{"formula": "diamond cubic Si", "sg": "Fd-3m", "case": "Te on Si's site next to a vacancy of Si", "xc": "HSE06", "pair binding energy for Te(Si)^2+ + V(Si)^- ⇌ (Te(Si)–V(Si))^+ (positive means attraction) [eV]": 2.54, "pair binding energy for Te(Si)^+ + V(Si)^- ⇌ (Te(Si)–V(Si))^0 (positive means attraction) [eV]": 2.77}
{"formula": "α-quartz SiO2", "sg": "P3221", "case": "complex formed by a H interstitial and a H interstitial (H(i)–H(i))", "xc": "HSE06", "remark": "H_i–H_i(+2) is lower with its parts further apart", "pair binding energy for H(i)^+ + H(i)^+ ⇌ (H(i)–H(i))^2+ (positive means attraction) [eV]": -1.15}
{"formula": "alpha-Al2O3", "sg": "R-3c", "case": "F on O's site next to Ge on Al's site", "xc": "HSE06", "pair binding energy for p-type limit, EF = Ev (positive means attraction) [eV]": -0.63, "pair binding energy for EF = Ev + Eg/2 (positive means attraction) [eV]": -0.63, "pair binding energy for neutral pair from neutral constituents (positive means attraction) [eV]": 4.15}
{"formula": "rutile GeO2", "sg": "P42/mnm", "case": "complex formed by a Ge vacancy and F incorporated on the O sublattice (V(Ge)–F(O))", "xc": "PBE0", "remark": "F_O–v_Ge can rearrange into a lower defect; v_Ge can rearrange into a lower defect", "pair binding energy for F(O)^+ + V(Ge)^3- ⇌ (F(O)–V(Ge))^2- (positive means attraction) [eV]": 2.45}
{"formula": "ferroelectric orthorhombic HfO2", "case": "complex formed by Si incorporated on the Hf sublattice and Sc incorporated on the Hf sublattice (Si(Hf)–Sc(Hf))", "xc": "PBE0", "pair binding energy for Sc(Hf)^- + Si(Hf)^+ ⇌ (Sc(Hf)–Si(Hf))^0 (positive means attraction) [eV]": 0.38, "pair binding energy for Sc(Hf)^- + Si(Hf)^0 ⇌ (Sc(Hf)–Si(Hf))^- (positive means attraction) [eV]": 0.17, "pair binding energy for Sc(Hf)^- + Si(Hf)^- ⇌ (Sc(Hf)–Si(Hf))^2- (positive means attraction) [eV]": 0.10, "pair binding energy for Sc(Hf)^- + Si(Hf)^2- ⇌ (Sc(Hf)–Si(Hf))^3- (positive means attraction) [eV]": -0.10}
{"formula": "GaN", "case": "complex formed by Si incorporated on the Ga sublattice and C incorporated on the Ga sublattice (Si(Ga)–C(Ga))", "xc": "HSE06", "pair binding energy for p-type limit, EF = Ev (positive means attraction) [eV]": -0.20, "pair binding energy for EF = Ev + Eg/2 (positive means attraction) [eV]": -0.04, "pair binding energy for n-type limit, EF = Ec (positive means attraction) [eV]": 0.59, "pair binding energy for neutral pair from neutral constituents (positive means attraction) [eV]": 0.59}
{"formula": "ZnO", "case": "complex formed by a Li interstitial and Na incorporated on the Zn sublattice (Li(i)–Na(Zn))", "xc": "HSE06", "remark": "a level of Na_Zn may be missing", "pair binding energy for p-type limit, EF = Ev (positive means attraction) [eV]": 0.66, "pair binding energy for EF = Ev + Eg/2 (positive means attraction) [eV]": 0.66, "pair binding energy for n-type limit, EF = Ec (positive means attraction) [eV]": 0.66, "pair binding energy for neutral pair from neutral constituents (positive means attraction) [eV]": 3.19}
{"formula": "anatase TiO2", "sg": "I41/amd", "case": "complex formed by a Ti vacancy and Nb incorporated on the Ti sublattice (V(Ti)–Nb(Ti))", "xc": "HSE06", "remark": "the host may rearrange around Nb_Ti–v_Ti(+1); the host may rearrange around v_Ti(0)", "pair binding energy for Nb(Ti)^+ + V(Ti)^0 ⇌ (Nb(Ti)–V(Ti))^+ (positive means attraction) [eV]": 0.35}
{"formula": "4H-SiC", "sg": "P63mc", "case": "O on C's site next to interstitial H", "xc": "HSE06", "pair binding energy for O(C)^2+ + H(i)^+ ⇌ (O(C)–H(i))^3+ (positive means attraction) [eV]": -0.83, "pair binding energy for O(C)^2+ + H(i)^- ⇌ (O(C)–H(i))^+ (positive means attraction) [eV]": 1.96, "pair binding energy for O(C)^0 + H(i)^- ⇌ (O(C)–H(i))^- (positive means attraction) [eV]": 0.55}
{"formula": "zircon-type HfSiO4", "case": "complex formed by La incorporated on the Hf sublattice and F incorporated on the O sublattice (La(Hf)–F(O))", "xc": "HSE06", "remark": "the host may rearrange around F_O–La_Hf(-2); the host may rearrange around F_O(-1)", "pair binding energy for F(O)^- + La(Hf)^- ⇌ (F(O)–La(Hf))^2- (positive means attraction) [eV]": -0.03}
{"formula": "hexagonal La2O3", "sg": "P-3m1", "case": "Hf on La's site next to N on O's site", "xc": "PBE0", "remark": "the host may rearrange around N_O(+2)", "pair binding energy for Hf(La)^+ + N(O)^2+ ⇌ (Hf(La)–N(O))^3+ (positive means attraction) [eV]": 0.59}
{"formula": "β-Ga2O3", "sg": "C2/m", "case": "Be on Ga's site next to a vacancy of Ga", "xc": "r2SCAN", "remark": "Be_Ga–v_Ga(0) can rearrange into a lower defect; Be_Ga–v_Ga can rearrange into a lower defect; v_Ga(+1) can rearrange into a lower defect; the host may rearrange around v_Ga(+1); v_Ga can rearrange into a lower defect", "pair binding energy for Be(Ga)^- + V(Ga)^+ ⇌ (Be(Ga)–V(Ga))^0 (positive means attraction) [eV]": 0.06}